## SnY<sub>2</sub>S (#166)
DFT-HSE06 results
computed bandgap energy: 0.00 eV

## Al<sub>2</sub>GaP<sub>2</sub>As (#156), under uniaxial strain of -1% in the [11-20] direction
ωB97X results
computed bandgap energy: 6.54 eV

## Pb<sub>3</sub>Fe<sub>3</sub>Ru<sub>3</sub>TiHf<sub>2</sub> (#44)
SCAN+rVV10 results
remark: doubtful: so small a gap may close between the k-points
computed bandgap energy: 0.07 eV

## ZrGeSe3S (Cmc21)
r2SCAN+rVV10 results
computed bandgap energy: 0.88 eV